Calculated properties

With r2SCAN, we obtain for BeMg<sub>3</sub>N<sub>2</sub>O (P4/mmm) a cell volume V of 71.53 Å³, a number of formula units Z of 1 and a volume per atom of 10.22 Å³.

Calculations on LuSi (Cmcm) with optB88-vdW yield a unit cell volume of 159.9 Å³ and a number of atoms in the cell of 8.

Calculations on In<sub>3</sub>ScSe<sub>6</sub> (P2<sub>1</sub>/m) with r2SCAN+rVV10 yield a unit cell volume (20 atoms) of 528.0 Å³ and a volume per atom of 26.40 Å³.

With r2SCAN, we obtain for CaMgS<sub>2</sub> (P4/mmm) a cell volume V (Z = 1) of 82.39 Å³.

With vdW-DF-cx, we obtain for SnTe<sub>2</sub>Zn (P4mm) a unit cell volume of 120.5 Å³, a number of formula units Z of 1 and a volume per atom of 30.14 Å³.

Calculations on AgBiCu (I4/mmm) with r2SCAN yield a cell volume V of 242.1 Å³ and a number of formula units Z of 4.

Calculations on Ba2SrSc2O6 (I4/mmm) with r2SCAN yield a unit-cell volume of 351.6 Å³ and a number of atoms in the cell of 22.

With PBEsol, we obtain for MgPd<sub>2</sub>Sc<sub>3</sub> (P4/mmm) a conventional cell volume of 113.9 Å³ and a number of atoms in the cell of 6.

Calculations on HfO<sub>8</sub>Si<sub>2</sub>Zr (C222) with PBE yield a cell volume V of 278.3 Å³ and a number of formula units Z of 2.

Calculations on AlC<sub>2</sub>PbSc<sub>4</sub> (P-6m2) with PET-OMAD-S (machine-learned potential) yield a cell volume V (8 atoms) of 142.6 Å³.

With r2SCAN+rVV10, we obtain for AgGaLa<sub>2</sub>Se<sub>5</sub> (Cmc2<sub>1</sub>) a conventional cell volume of 890.6 Å³ and a number of atoms in the cell of 36.

Calculations on GaSbV<sub>6</sub> (Pm-3) with r2SCAN yield a conventional cell volume (Z = 1) of 113.4 Å³.

With r2SCAN, we obtain for AlTc<sub>2</sub>Ti (Fm-3m) a cell volume of 229.6 Å³ and a number of formula units Z of 4.

Calculations on RhTi (P4/mmm) with BLYP yield a unit cell volume (Z = 1) of 31.21 Å³.

Calculations on Hg4SSe2Te (P3m1) with Stillinger-Weber (force field) yield a volume of the conventional unit cell (8 atoms) of 228.7 Å³.

Calculations on Be<sub>2</sub>F<sub>8</sub>Rb<sub>3</sub> (R-3m) with r2SCAN yield a cell volume V (hexagonal axes, 39 atoms) of 612.7 Å³.

With MACE-MPA-0 (machine-learned potential), we obtain for Cs2PtCl4IBr (I4mm) a unit-cell volume (18 atoms) of 668.0 Å³.

With PBEsol, we obtain for La2Ru3Fe (R-3m) a cell volume (hexagonal axes, 18 atoms) of 320.9 Å³ and a volume per atom of 17.83 Å³.

Calculations on WPt2 (P6/mmm) with r2SCAN yield a unit cell volume of 46.20 Å³, a number of atoms in the cell of 3 and a volume per atom of 15.40 Å³.

With r2SCAN, we obtain for Ba<sub>4</sub>Cs<sub>2</sub>Ge<sub>6</sub>Hf<sub>2</sub>N<sub>17</sub>Sc<sub>20</sub> (Immm) a unit cell volume of 1818 Å³ and a number of formula units Z of 2.

With r2SCAN+rVV10, we obtain for SnTe<sub>5</sub> (C2/m) a unit cell volume of 397.1 Å³ and a number of formula units Z of 2.

With r2SCAN, we obtain for La<sub>4</sub>O (P3m1) a unit-cell volume of 600.6 Å³ and a number of atoms in the cell of 20.

With r2SCAN+U, we obtain for FeInO<sub>5</sub>Sr<sub>2</sub> (Cmc2<sub>1</sub>) a unit cell volume of 494.6 Å³ and a number of atoms in the cell of 36.

With SevenNet-0 (machine-learned potential), we obtain for Ag<sub>3</sub>Ta (Pm-3m) a unit cell volume of 72.00 Å³ and a number of formula units Z of 1.